Formula	Space group	Functional	Remark	Result
monoclinic Ra(BF₄)₂	C2/m	r2SCAN meta-GGA	-	unit cell volume 291.9 Å³; number of formula units Z 2
AgPS2	P4mm	r2SCAN meta-GGA	-	cell volume V 74.97 Å³; number of atoms in the cell 4
Os2MnGa	Fm-3m	r2SCAN meta-GGA	-	unit cell volume 213.9 Å³; number of atoms in the cell 16
TlSbSe2	R-3m	r2SCAN meta-GGA	-	volume of the unit cell (hexagonal axes, Z = 3) 346.1 Å³
tetragonal NbCrPt₆	P4/mmm	GGA-PBEsol	-	unit cell volume 120.0 Å³; number of formula units Z 1
tetragonal PtAu₂Al	I4̄m2	AM05	-	unit cell volume (Z = 2) 124.9 Å³; volume per atom 15.61 Å³
Hf4N5	C2/m	MACE-MPA-0 (machine-learned potential)	-	volume of the unit cell 229.7 Å³; number of formula units Z 2
La(SeO3)Cl	Pnma	r2SCAN meta-GGA	-	conventional cell volume 508.3 Å³; number of formula units Z 4
cubic TiSi₂	Fm3̄m	GGA-PBE	-	volume of the unit cell (Z = 4) 211.5 Å³
rhombohedral Sb₂Se₂S	R3̄m	r2SCAN+rVV10	-	volume of the conventional unit cell (hexagonal axes) 392.6 Å³; number of atoms in the cell 15; volume per atom 26.17 Å³
monoclinic Se₅S	C2	r2SCAN+rVV10	-	volume of the conventional unit cell 317.5 Å³; number of formula units Z 2; volume per atom 26.46 Å³
V2IrPd	P4/mmm	r2SCAN meta-GGA	-	cell volume V 55.84 Å³; number of atoms in the cell 4
ZnMnSe2	R3m	PET-OMat-S (machine-learned potential)	-	unit-cell volume (hexagonal axes) 296.4 Å³; number of formula units Z 3
Al2PAs	P3m1	GGA-PBE	-	unit-cell volume 88.56 Å³; number of formula units Z 1; volume per atom 22.14 Å³
cubic perovskite SrNbO₃	Pm3̄m	GGA-PBEsol	-	unit cell volume (5 atoms) 64.60 Å³; volume per atom 12.92 Å³
triclinic Sc₇Al₈TaF₄₈	P1̄	r2SCAN meta-GGA	-	conventional cell volume 846.7 Å³; number of atoms in the cell 64
Ti2ZnN	P63/mmc	HSE06 hybrid DFT	-	unit cell volume 103.9 Å³; number of atoms in the cell 8
Ti6CoCu5	C2/m	EAM (force field)	-	unit-cell volume 350.5 Å³; number of formula units Z 2; volume per atom 14.60 Å³
K4(CO3)(O2)	Cm	r2SCAN meta-GGA	-	volume of the conventional unit cell (Z = 2) 374.2 Å³
NiAs-type MgTe	P63/mmc	GGA-PBEsol	-	unit cell volume 103.1 Å³; number of atoms in the cell 4
orthorhombic BaAg₂SiSe₂Te₂	Fmm2	MACE-MPA-0 (machine-learned potential)	-	cell volume V 959.0 Å³; number of atoms in the cell 32
hexagonal SbAs	P6₃mc	r2SCAN+D4	-	unit cell volume (4 atoms) 114.8 Å³
rhombohedral MoNi₂ZnP₃	R3m	r2SCAN+rVV10	-	unit cell volume (hexagonal axes, Z = 3) 281.8 Å³
orthorhombic SrAgZn₂	Pmn2₁	r2SCAN meta-GGA	-	cell volume V 184.4 Å³; number of atoms in the cell 8
anatase-type ZrO₂	-	r2SCAN meta-GGA	-	volume of the unit cell 172.3 Å³; number of atoms in the cell 12
tetragonal Ag₂BeSnTe₄	I4̄	r2SCAN meta-GGA	-	cell volume V (16 atoms) 485.1 Å³
Li3Ni2Zn8	I-43m	r2SCAN meta-GGA	-	volume of the conventional unit cell 687.4 Å³; number of atoms in the cell 52
hexagonal SiGe	P6₃/mmc	SevenNet-0 (machine-learned potential)	doubtful: it relaxed to a cell whose proportions differ from the given one's by over 8%	volume of the unit cell (4 atoms) 71.52 Å³
rhombohedral Na₄CoGa₃O₈	R3̄m	r2SCAN+rVV10	-	cell volume (hexagonal axes) 474.2 Å³; number of formula units Z 3; volume per atom 9.880 Å³
trigonal AlBP₂	P3m1	GGA-PBEsol	-	volume of the conventional unit cell (4 atoms) 63.26 Å³; volume per atom 15.81 Å³
LiZn2ScO4	I-42m	rigid-ion Morse (force field)	-	volume of the unit cell (Z = 2) 195.5 Å³
cubic Ni₆Cu₂C	Fm3̄m	MS-PBEl	-	unit-cell volume (Z = 4) 370.0 Å³